Computed values

DFT (r2SCAN) predicts that titanium(III) phosphide (TiP) (P6<sub>3</sub>/mmc, No. 194) has a r2SCAN electron-phonon resistivity at 300 K in the lowest-resistivity direction, including any SOC correction of 24.80 uOhm cm.

DFT (r2SCAN) predicts that Ni2AlSi3 (P-4m2) (spin-orbit: if heavy) has a r2SCAN electron-phonon resistivity at 300 K in the lowest-resistivity direction, including any SOC correction of 5.43 uOhm cm, a ρ<sub>max</sub>/ρ<sub>min</sub> over directions (r2SCAN, SOC-corrected where applicable) of 1.02, a Ziman resistivity ρ<sub>e</sub>-ph at T = 77 K (r²SCAN plus SOC correction, if any) of 0.44 uOhm cm, a phonon-limited TCR at 300 K (r2SCAN, including any SOC correction) of 0.424 % per K, an electron transport relaxation time τ<sub>tr</sub> at 300 K (Drude model, r2SCAN, incl. any SOC correction) of 23.8 fs and a plasma frequency ω<sub>p</sub> (r²SCAN, with any spin-orbit correction) of 6.13 eV.

DFT (r2SCAN) gives Ni<sub>4</sub>Si<sub>3</sub>P (Pm, No. 6) (spin-orbit: if heavy) a r2SCAN electron-phonon resistivity at 300 K in the lowest-resistivity direction, including any SOC correction of 15.05 uOhm cm, a ρ<sub>max</sub>/ρ<sub>min</sub> over directions (r2SCAN, SOC-corrected where applicable) of 1.35, a Ziman resistivity ρ<sub>e</sub>-ph at T = 77 K (r²SCAN plus SOC correction, if any) of 1.92 uOhm cm, a phonon-limited TCR at 300 K (r2SCAN, including any SOC correction) of 0.390 % per K, an electron transport relaxation time τ<sub>tr</sub> at 300 K (Drude model, r2SCAN, incl. any SOC correction) of 12.6 fs and a plasma frequency ω<sub>p</sub> (r²SCAN, with any spin-orbit correction) of 4.76 eV.